Computed values

Ca3PtIn3Sn2 (space group P-62m) by DFT (r2SCAN) => elastic tensor component C11 103 GPa, elastic tensor component C12 32.9 GPa, elastic tensor component C13 38.5 GPa, elastic tensor component C33 96.6 GPa, elastic tensor component C44 46.2 GPa
Sr2MgCu3Sb4 (space group P-4m2) by DFT (r2SCAN) => elastic tensor component C11 95.9 GPa, elastic tensor component C12 50.4 GPa, elastic tensor component C13 36.8 GPa, elastic tensor component C33 105 GPa, elastic tensor component C44 35.2 GPa, elastic tensor component C66 23.2 GPa
MoRh8 (space group I4/mmm) by DFT (r2SCAN) => elastic tensor component C11 517 GPa, elastic tensor component C12 122 GPa, elastic tensor component C13 207 GPa, elastic tensor component C33 442 GPa, elastic tensor component C44 202 GPa, elastic tensor component C66 117 GPa
CoPt5 (space group P4/mmm) by DFT (r2SCAN) => elastic tensor component C11 440 GPa, elastic tensor component C12 133 GPa, elastic tensor component C13 201 GPa, elastic tensor component C33 336 GPa, elastic tensor component C44 77.0 GPa, elastic tensor component C66 44.3 GPa
SrCu2O2 (space group I41/amd) by DFT (r2SCAN) => elastic tensor component C11 111 GPa, elastic tensor component C12 40.2 GPa, elastic tensor component C13 75.5 GPa, elastic tensor component C33 213 GPa, elastic tensor component C44 25.7 GPa, elastic tensor component C66 21.5 GPa
Eu4B4O11F2 (space group C2/c) by DFT (r2SCAN) => elastic tensor component C44 69.2 GPa, elastic tensor component C55 59.9 GPa, elastic tensor component C66 64.3 GPa, elastic tensor component C15 -19.6 GPa, elastic tensor component C25 -6.1 GPa, elastic tensor component C35 -7.9 GPa
Y3PSe2 (space group Immm) by DFT (r2SCAN) => elastic tensor component C11 148 GPa, elastic tensor component C12 26.0 GPa, elastic tensor component C13 72.2 GPa, elastic tensor component C22 214 GPa, elastic tensor component C23 29.7 GPa, elastic tensor component C33 137 GPa
GeSi15 (space group P-1) by DFT (r2SCAN) => elastic tensor component C45 4.1 GPa, elastic tensor component C46 5.2 GPa, elastic tensor component C56 -5.0 GPa
OsCl4 (space group Cmmm) by r2SCAN+rVV10 (remark: elastically unstable) => elastic tensor component C44 14.0 GPa, elastic tensor component C55 10.7 GPa, elastic tensor component C66 -4.7 GPa
Ba(OH)Br (space group Pnma) by DFT (r2SCAN) => elastic tensor component C44 9.3 GPa, elastic tensor component C55 11.3 GPa, elastic tensor component C66 9.0 GPa
Ti6RhPt5 (space group C2/m) by DFT (r2SCAN) => elastic tensor component C11 372 GPa, elastic tensor component C12 102 GPa, elastic tensor component C13 154 GPa, elastic tensor component C22 382 GPa, elastic tensor component C23 131 GPa, elastic tensor component C33 359 GPa
Y3PbC (space group Pm-3m) by DFT (r2SCAN) => elastic tensor component C11 179 GPa, elastic tensor component C12 35.2 GPa, elastic tensor component C44 59.0 GPa
GaSnS2 (space group I4/mcm) by DFT (r2SCAN) => elastic tensor component C11 68.2 GPa, elastic tensor component C12 29.8 GPa, elastic tensor component C13 17.8 GPa, elastic tensor component C33 115 GPa, elastic tensor component C44 9.6 GPa, elastic tensor component C66 4.2 GPa
C18H12Lu2O14 (space group P-1) by r2SCAN+rVV10 => elastic tensor component C11 56.8 GPa, elastic tensor component C12 28.8 GPa, elastic tensor component C13 31.2 GPa, elastic tensor component C22 57.9 GPa, elastic tensor component C23 26.6 GPa, elastic tensor component C33 104 GPa
La2YSb2 (space group P4/mbm) by r2SCAN+rVV10 => elastic tensor component C11 89.9 GPa, elastic tensor component C12 50.8 GPa, elastic tensor component C13 42.1 GPa, elastic tensor component C33 100 GPa, elastic tensor component C44 44.8 GPa, elastic tensor component C66 32.8 GPa
Au3GaAl2 (space group P21/m) by DFT (r2SCAN) => elastic tensor component C46 0.5 GPa